First-principles data

crystal	space group	theory	result
TiAl3-type Pd<sub>3</sub>In	-	MS-B86bl	unit-cell volume 127.2 Å³; number of atoms in the cell 8; volume per atom 15.90 Å³
EuCa9Mg5As10	Cm	PBE+U	cell volume V (50 atoms) 1269 Å³
La<sub>3</sub>SiCl<sub>3</sub>	I4<sub>1</sub>32	r²SCAN	cell volume 1719 Å³; number of atoms in the cell 56; volume per atom 30.70 Å³
CaLa2Se4	I-42d	r²SCAN	conventional cell volume 743.4 Å³; number of formula units Z 4